Calculated properties

We ran r2SCAN on GeN6Sr7 [Pbcn] and found that its ΔHf is -0.8 eV per atom.